{"compound": "FeP", "space_group": "C2/m", "method": "r2SCAN", "unit-cell volume [Å³]": 90.38, "number of formula units Z": 4}
{"compound": "Mg2TiSn", "space_group": "P4/mmm", "method": "MACE-MPA-0 (machine-learned potential)", "unit-cell volume [Å³]": 79.32, "number of atoms in the cell": 4}